{"compound": "caesium tin iodide", "space_group": "Pnma, orthorhombic", "method": "rev-vdW-DF2", "remark": "it relaxed far from the starting structure", "formation energy from the elements [eV atom⁻¹]": -0.97}
{"compound": "BaZrO₃/PbHfO₃ heterojunction, coherently strained to (001)-oriented PbHfO₃", "method": "a dielectric-dependent hybrid + spin-orbit coupling", "remark": "this method failed a lab check: barrier for electrons", "conduction band offset of PbHfO₃ with respect to BaZrO₃ [eV]": -0.734}
{"compound": "FeVCl₆", "space_group": "C2/c, monoclinic", "method": "r2SCAN+U+rVV10", "principal EFG component V_zz at the Fe site [×10²¹ V/m²]": 0.69, "iron electric field gradient (EFG) asymmetry parameter": 0.45, "principal EFG component V_zz at the V site [×10²¹ V/m²]": 7.27, "vanadium electric field gradient (EFG) asymmetry parameter": 0.51, "magnitude of the V quadrupole coupling constant [MHz]": 9.14, "highest nuclear quadrupole resonance frequency of vanadium [MHz]": 1.90}
{"compound": "Co2PdPt2", "space_group": "C2/m", "method": "r²SCAN", "volume magnetization μ_0M [T]": 0.88, "Fermi-level spin polarization [%]": -62}
{"compound": "W2Ga", "space_group": "I4/mcm", "method": "GGA-PBEsol", "formation energy from the elements [eV atom⁻¹]": 0.23}
{"compound": "YAG (Y3Al5O12)", "space_group": "Ia-3d", "system": "Ru on Y's site, in the growth that favours it most", "method": "r2SCAN with HSE06 band edges", "formation energy at the VBM for charge state +1 [eV]": -0.20, "formation energy at the VBM for charge state 0 [eV]": 2.33, "formation energy at the VBM for charge state -1 [eV]": 6.28, "formation energy at the VBM for charge state -2 [eV]": 11.54}
{"compound": "NaAgSe", "space_group": "P6₃/mmc, hexagonal", "method": "BEEF-vdW", "calculated energy band gap [eV]": 0.00}
{"compound": "K₂(H₂O₂)(C₂O₄)", "space_group": "C2/c, monoclinic", "method": "r²SCAN", "energy separation between the two highest valence bands [eV]": 0.00}
{"compound": "CsSrTiBr₆", "space_group": "P1, triclinic", "method": "r2SCAN+U+rVV10", "density-of-states mass of conduction electrons [m_e]": 6.5, "effective density of states in the conduction band at 300 K [cm⁻³]": 4.1e+20, "E(next same-spin CB) − E(lowest CB) [eV]": 0.03, "opposite-spin CB edge relative to the overall CB minimum [eV]": 0.66, "hole effective mass m_h* [m_e]": 6.7, "effective hole mass for density of states calculations [m_e]": 3.4}
{"compound": "LuCoZn", "space_group": "Imma, orthorhombic", "system": "with the lattice vectors of ScCoZn", "method": "WC", "density of states within about 0.2 eV of the Fermi energy [states/eV per atom]": 0.584}
{"compound": "Na₃SH", "space_group": "Pm3̄m, cubic", "method": "DFT-LDA", "frequency of the lowest Γ-point optical mode (negative values denote imaginary frequencies) [cm-1]": 105.5}
{"compound": "AgRu", "space_group": "P4/mmm", "method": "MS2", "remark": "doubtful", "mean atomic volume [A^3/atom]": 15.2}
{"compound": "Ti₃O(PO₄)₃", "space_group": "P2₁/m, monoclinic", "method": "r2SCAN+U", "minimum P–O interatomic distance [Å]": 1.51, "minimum Ti–O interatomic distance [Å]": 1.77}
{"compound": "WSnTe₄", "space_group": "Cm, monoclinic", "method": "r²SCAN", "density of states within about 0.2 eV of the Fermi energy [states/eV per atom]": 0.483}
{"compound": "Lu₂CoGe₂", "space_group": "C2/m, monoclinic", "method": "r²SCAN", "slope of ln(magnetic moment) vs. ln(volume)": 25.2, "bulk modulus [GPa]": 102}
{"compound": "RuPdP", "space_group": "F4̄3m, cubic", "method": "r²SCAN", "remark": "metallic, and in good metals electrons carry most of the heat", "electronic thermal conductivity LσT at 300 K (Wiedemann–Franz) [W/mK]": 140, "Pugh ratio (K/G)": 2.55, "longitudinal sound velocity v_L [km/s]": 6.11, "shear-wave speed c_s [km/s]": 3.10, "Debye-averaged speed of sound [km/s]": 3.47, "θ_D [K]": 426, "κ_L,min [W/mK]": 1.2}
{"compound": "Ba2In3Sn", "space_group": "Cm", "method": "r²SCAN", "principal EFG component V_zz at the Sn site [×10²¹ V/m²]": -5.36, "tin electric field gradient (EFG) asymmetry parameter": 0.70}
{"compound": "Al₂SiS", "space_group": "I4̄2d, tetragonal", "system": "uniaxial strain ε = -2% along [100]", "method": "MS2", "calculated minimum direct band gap [eV]": 1.825}
{"compound": "InSb₂Se", "space_group": "C2/m, monoclinic", "method": "r2SCAN + spin-orbit coupling", "remark": "The undoped crystal's own electrons and holes change the coefficient by 10 μV/K or more up to 10¹⁹ per cm³ at 300 K, up to 10²⁰ at 600 K and up to 10²⁰ at 900 K, and the second set's often at heavier doping and lower temperature too. Those values hang on the overlap, and on giving electrons and holes the same relaxation time. r2SCAN can close a real gap. HSE06 gives these bands a gap of 0.17 eV", "undoped conductivity σ divided by scattering time τ at 300 K [×10¹⁸ per Ω m s]": 1.5, "undoped conductivity σ divided by scattering time τ at 600 K [×10¹⁸ per Ω m s]": 3.9, "undoped conductivity σ divided by scattering time τ at 900 K [×10¹⁸ per Ω m s]": 7.4}
{"compound": "La₂Pt₈Sb", "space_group": "Amm2, orthorhombic", "method": "r²SCAN", "Re ε_r at 633 nm wavelength": -4.9, "absorptive part ε_2 of the complex permittivity for 633 nm light": 20}
{"compound": "beta-Ge3N4", "space_group": "P63/m", "system": "(11-20) surface, ending in half a plane of N over Ge", "method": "r²SCAN", "vertical relaxation of surface nitrogen (negative towards the centre of the slab) [Å]": -0.10}
{"compound": "Mn₂AlCr₃S₈", "space_group": "R3̄m, rhombohedral", "system": "temperature: 300 K", "method": "r²SCAN", "force from third-order IFCs as % of that from second-order IFCs at classical thermal displacements": 17, "4ph percentage of the scattering rate of heat-carrying modes": 4, "100 × κ_C/(κ_P + κ_C)": 2}
{"compound": "cubic Au(100)/orthorhombic CaZrO₃(010) contact", "method": "r2SCAN+rVV10 with HSE06 band edges", "remark": "this method failed a lab check: a barrier's change between two metals on one substrate", "electron barrier height [eV]": 2.66, "hole barrier height [eV]": 2.97}
{"compound": "vanadium(IV) telluride", "space_group": "P6̄m2, hexagonal", "method": "DFT-LDA", "magnetization M [μB/atom]": 0.27}
{"compound": "MgCuP", "space_group": "Pnma, orthorhombic", "system": "Cuᵢ center", "method": "DD-RSH-CAM", "charge-state transition level (1+/0) referenced to the VBM [eV]": 0.50, "charge-state transition level (1+/0) under the CBM [eV]": 0.00}
{"compound": "Ir5In6", "space_group": "Immm", "system": "193Ir Mössbauer spectrum", "method": "r²SCAN", "site-averaged isomer shift δ_IS (rel. to Ir metal) [mm/s]": -1.45}
{"compound": "ZrRhPdPt", "space_group": "Pmmm, orthorhombic", "method": "r²SCAN", "R at λ = 450 nm [%]": 60, "R at λ = 550 nm [%]": 58, "R at λ = 633 nm [%]": 56, "R at λ = 650 nm [%]": 56}
{"compound": "Ba₂MgF₆", "space_group": "I4/mmm, tetragonal", "method": "HSE", "a-axis length [Å]": 4.042, "unit-cell parameter c [Å]": 16.54, "density [g/cm^3]": 5.076, "average nearest-neighbor distance ⟨d_NN⟩ [Å]": 2.245, "minimum first-shell distance around Ba [Å]": 2.594, "maximum first-shell bond length around barium [Å]": 3.221}
{"compound": "Ni4InSn2Sb", "space_group": "I4/mmm", "method": "r²SCAN", "remark": "without LO-TO splitting", "highest Γ-point phonon frequency [cm-1]": 199}
{"compound": "C₁₀H₂N₄O₈Pb₃", "space_group": "C2/c, monoclinic", "method": "r2SCAN+rVV10", "energy separation between the two highest valence bands [eV]": 0.00}
{"compound": "Y2Mg2Cu", "space_group": "Ibam", "method": "r²SCAN", "formation energy from the elements [eV atom⁻¹]": -0.09}
{"compound": "Ca2MnBr6", "space_group": "C2/m", "method": "PBEsol+SOC", "maximum local spin moment [μB]": 4.420, "largest magnitude of the atomic orbital moment μ_L [μB]": 0.011}